DFT results

Q: What does r2SCAN give for Ta₅As₄ [I4/m, tetragonal]?
A: The percentage change in lattice constant a for a volume change of 1% is 0.32 and the percentage lattice strain Δc/c at 1% volume dilatation is 0.36.

Task: estimate the r2SCAN result for NiAs-type NbS [P63/mmc].
Answer: percentage change in lattice constant a for a volume change of 1% 0.39 and percentage lattice strain Δc/c at 1% volume dilatation 0.22

Task: estimate the r2SCAN result for chalcopyrite copper gallium diselenide [I4̄2d, tetragonal].
Answer: percentage change in lattice constant a for a volume change of 1% 0.34 and percentage lattice strain Δc/c at 1% volume dilatation 0.32

Q: What does r2SCAN give for silver chromium diselenide (AgCrSe₂) [R3m, rhombohedral]?
A: The percentage change in lattice constant a for a volume change of 1% is 0.41 and the percentage lattice strain Δc/c at 1% volume dilatation is 0.17.

Task: estimate the r2SCAN result for Ag(AsF₆)F [Pnma, orthorhombic].
Answer: percentage change in lattice constant a for a volume change of 1% 0.27, percentage b-axis strain at 1% volumetric strain 0.32 and percentage lattice strain Δc/c at 1% volume dilatation 0.41

Q: What does r2SCAN give for Ti₃Se [Cmcm, orthorhombic]?
A: The percentage change in lattice constant a for a volume change of 1% is 0.37, the percentage b-axis strain at 1% volumetric strain is 0.35 and the percentage lattice strain Δc/c at 1% volume dilatation is 0.28.

Q: What does r2SCAN give for barite-type barium tetrafluoroberyllate?
A: The percentage change in lattice constant a for a volume change of 1% is 0.23, the percentage b-axis strain at 1% volumetric strain is 0.48 and the percentage lattice strain Δc/c at 1% volume dilatation is 0.29.

Q: What does r2SCAN+U give for Sr₃InCrO₆ [R3̄c, rhombohedral]?
A: The percentage change in lattice constant a for a volume change of 1% is 0.37 and the percentage lattice strain Δc/c at 1% volume dilatation is 0.26.

Task: estimate the r2SCAN+U result for TaMo2O8 [Cm].
Answer: percentage change in lattice constant a for a volume change of 1% 0.08, percentage b-axis strain at 1% volumetric strain -0.01 and percentage lattice strain Δc/c at 1% volume dilatation 0.98

Q: What does r2SCAN give for Ca₂Si₅N₈ [Cc, monoclinic]?
A: The percentage change in lattice constant a for a volume change of 1% is 0.28, the percentage b-axis strain at 1% volumetric strain is 0.30 and the percentage lattice strain Δc/c at 1% volume dilatation is 0.37.

Task: estimate the r2SCAN+rVV10 result for Ag(AsF₆)₂ [P1̄, triclinic].
Answer: percentage change in lattice constant a for a volume change of 1% 0.51, percentage b-axis strain at 1% volumetric strain 0.27 and percentage lattice strain Δc/c at 1% volume dilatation 0.27

Q: What does r2SCAN give for La2CuO4 [Cmce]?
A: The percentage change in lattice constant a for a volume change of 1% is 0.26, the percentage b-axis strain at 1% volumetric strain is 0.22 and the percentage lattice strain Δc/c at 1% volume dilatation is 0.52.

Task: estimate the r2SCAN result for chalcopyrite zinc tin nitride [I4̄2d, tetragonal].
Answer: percentage change in lattice constant a for a volume change of 1% 0.37 and percentage lattice strain Δc/c at 1% volume dilatation 0.27

Q: What does r2SCAN give for barium manganese arsenide (BaMn₂As₂) [I4/mmm, tetragonal]?
A: The percentage change in lattice constant a for a volume change of 1% is 0.31 and the percentage lattice strain Δc/c at 1% volume dilatation is 0.38.

Task: estimate the r2SCAN result for rutile tin dioxide.
Answer: percentage change in lattice constant a for a volume change of 1% 0.41 and percentage lattice strain Δc/c at 1% volume dilatation 0.18

Task: estimate the r2SCAN result for Cd2SiO4 [Fddd].
Answer: percentage change in lattice constant a for a volume change of 1% 0.37, percentage b-axis strain at 1% volumetric strain 0.53 and percentage lattice strain Δc/c at 1% volume dilatation 0.09

Task: estimate the r2SCAN result for Gd₂GeO₅ [P2₁/c, monoclinic].
Answer: percentage change in lattice constant a for a volume change of 1% 0.44, percentage b-axis strain at 1% volumetric strain 0.05 and percentage lattice strain Δc/c at 1% volume dilatation 0.32

Q: What does r2SCAN give for BaCu₄As₂ [R3̄m, rhombohedral]?
A: The percentage change in lattice constant a for a volume change of 1% is 0.30 and the percentage lattice strain Δc/c at 1% volume dilatation is 0.39.

Q: What does r2SCAN give for X2-scandium oxyorthosilicate?
A: The percentage change in lattice constant a for a volume change of 1% is 0.10, the percentage b-axis strain at 1% volumetric strain is 0.28 and the percentage lattice strain Δc/c at 1% volume dilatation is 0.51.

Task: estimate the r2SCAN result for NaAlGe [P4/nmm, tetragonal] (remark: In frozen waves, with the same functional and other k-points, the mode nearest to the one at 65 cm⁻¹ lies at 75, so that frequency is doubtful).
Answer: percentage change in lattice constant a for a volume change of 1% 0.27 and percentage lattice strain Δc/c at 1% volume dilatation 0.47

Task: estimate the r2SCAN result for BaSrMg₂Si₂ [P4mm, tetragonal].
Answer: percentage change in lattice constant a for a volume change of 1% 0.27 and percentage lattice strain Δc/c at 1% volume dilatation 0.46

Q: What does r2SCAN give for Tb₃Mn₂C₆ [P6₃/m, hexagonal]?
A: The percentage change in lattice constant a for a volume change of 1% is 0.32 and the percentage lattice strain Δc/c at 1% volume dilatation is 0.36.

Task: estimate the r2SCAN+U result for columbite cobalt niobate.
Answer: percentage change in lattice constant a for a volume change of 1% 0.32, percentage b-axis strain at 1% volumetric strain 0.41 and percentage lattice strain Δc/c at 1% volume dilatation 0.27

Q: What does r2SCAN give for alpha-germanium nitride?
A: The percentage change in lattice constant a for a volume change of 1% is 0.34 and the percentage lattice strain Δc/c at 1% volume dilatation is 0.33.